{"compound": "cubic CsPbF3", "space_group": "Pm-3m", "method": "r²SCAN", "calculated least direct gap with spin-orbit coupling [eV]": 2.06}